Calculated properties

HSE06 gives O on F's site in BaInGaF6 [P3m1] (site 3d at 0.83 0.17 0.47) a transition level above valence band (+1/-1) of 1.62 eV and a transition level below conduction band (+1/-1) of 3.19 eV.
r2SCAN gives Zr3SeS4 [R-3m, rhombohedral] a density of 4.51 g/cm³, an energy above competing phases of 5 meV/atom, a cohesive energy of 5.72 eV/atom and a states at Fermi level of 0.34 per eV per atom.
r2SCAN gives Ni15GaSb4 [P4/mmm, tetragonal] a states at Fermi level with spin-orbit coupling of 0.65 per eV per atom.
r2SCAN predicts that V3InSb5 [P6/mmm, hexagonal] has a Curie Weiss temperature of -521 K.